Simulation summary

Ba2ThO4 (C2/m) / r²SCAN / total magnetic moment: 0.00 μB per formula unit
ZrMnGe (I4/mmm) / LDA (remark: other calculations of this phase find no net moment) / net magnetic moment: 1.09 μB/formula unit
MoK2F5 (P4/mmm, tetragonal) / WC (remark: not the ground state) / total spin moment per formula unit: 3.00 μB
Al3HgIr2 (P4/nmm, tetragonal) / r²SCAN (remark: the magnetic order is undecided) / net magnetic moment: 0.20 μB per formula unit
CuCeSrTe3 (Cmcm, orthorhombic) / r²SCAN+rVV10 / magnetic moment: 0.00 μB/formula unit
SnPd3O8 (P2/m, monoclinic) / r²SCAN / magnetic moment: 0.00 μB per formula unit
SrTcGe (P4/nmm) / r²SCAN (remark: the magnetic order is undecided) / magnetic moment per formula unit: 0.00 μB
Heusler NbCo2Al (Fm-3m) / GAM / M_tot per f.u.: 2.0 μ_B
TaNp2UN4 (P2/m, monoclinic) / r²SCAN / M_tot per f.u.: 6.03 μ_B
GaCdPS (R3m, rhombohedral) / r²SCAN / magnetic moment: 0.00 μB/formula unit
InYTe3 (P-3m1, trigonal) / optB86b-vdW / magnetic moment: 0.00 μB per formula unit
MnGdBr (P-3m1, trigonal) / GGA-PBE / total spin moment: 0.00 μB per formula unit
Mn2Fe(PO4)3 (C2/c) / r²SCAN+U / magnetic moment: 3.00 μB/formula unit
Pb2RuSrO6 (P2_1/c, monoclinic) / mBEEF (remark: another spin order may be lower) / magnetic moment: 2.0 μB/formula unit
Ti2Nb3N5 (P-6m2) / GGA-PBEsol (remark: another spin order may be lower) / total magnetic moment per formula unit: 0.64 μB
Zn2Rh4KAs2 (P4/mmm, tetragonal) / r²SCAN / total spin moment: 0.00 μB/formula unit